{"compound": "amorphous Si29Ge11Te60", "method": "r²SCAN with HSE06's shift", "remark": "a learned potential made the glass", "index of refraction (n) for 1550 nm light": 3.107}
{"compound": "a-InTe (atomic ratio In:Te = 13:87)", "method": "r²SCAN with HSE06's shift", "index of refraction (n) for 1550 nm light": 4.685}
{"compound": "amorphous In16P12Te72", "method": "r²SCAN with HSE06's shift", "remark": "a learned potential made the glass", "index of refraction (n) for 1550 nm light": 4.316}
{"compound": "a-AsS (atomic ratio As:S = 26:74)", "method": "r²SCAN with HSE06's shift", "remark": "a learned potential made the glass", "index of refraction (n) for 1550 nm light": 2.330}
{"compound": "a-GeSeS (atomic ratio Ge:Se:S = 13:26:61)", "method": "r²SCAN with HSE06's shift", "remark": "a learned potential made the glass", "index of refraction (n) for 1550 nm light": 2.169}
{"compound": "a-GeTeSeS (atomic ratio Ge:Te:Se:S = 14:16:23:47)", "method": "r²SCAN with HSE06's shift", "remark": "a learned potential made the glass", "index of refraction (n) for 1550 nm light": 2.624}
{"compound": "a-SiSeS (atomic ratio Si:Se:S = 43:36:21)", "method": "r²SCAN with HSE06's shift", "remark": "a learned potential made the glass", "index of refraction (n) for 1550 nm light": 2.247}
{"compound": "a-AsSbPTe (atomic ratio As:Sb:P:Te = 19:10:15:56)", "method": "r²SCAN with HSE06's shift", "remark": "a learned potential made the glass", "index of refraction (n) for 1550 nm light": 4.683}
{"compound": "Si–Sb–Te glass (6 at.% Si, 25 at.% Sb and 69 at.% Te)", "method": "r²SCAN with HSE06's shift", "remark": "a learned potential made the glass", "index of refraction (n) for 1550 nm light": 4.653}
{"compound": "a-PTeSe (atomic ratio P:Te:Se = 13:78:9)", "method": "r²SCAN with HSE06's shift", "remark": "a learned potential made the glass", "index of refraction (n) for 1550 nm light": 4.761}
{"compound": "amorphous Ge24Se65S11", "method": "r²SCAN with HSE06's shift", "remark": "a learned potential made the glass", "index of refraction (n) for 1550 nm light": 2.408}
{"compound": "a-GeAsSe (atomic ratio Ge:As:Se = 32:13:55)", "method": "r²SCAN with HSE06's shift", "remark": "a learned potential made the glass", "index of refraction (n) for 1550 nm light": 2.890}
{"compound": "a-GeTe (atomic ratio Ge:Te = 18:82)", "method": "r²SCAN with HSE06's shift", "remark": "a learned potential made the glass", "index of refraction (n) for 1550 nm light": 4.425}
{"compound": "a-GeSbTe (atomic ratio Ge:Sb:Te = 26:41:33)", "method": "r²SCAN with HSE06's shift", "remark": "a learned potential made the glass", "index of refraction (n) for 1550 nm light": 5.610}
{"compound": "a-AsSbSe (atomic ratio As:Sb:Se = 19:23:58)", "method": "r²SCAN with HSE06's shift", "remark": "a learned potential made the glass", "index of refraction (n) for 1550 nm light": 3.089}
{"compound": "a-GeAsTeSe (atomic ratio Ge:As:Te:Se = 25:5:23:47)", "method": "r²SCAN with HSE06's shift", "remark": "a learned potential made the glass", "index of refraction (n) for 1550 nm light": 3.123}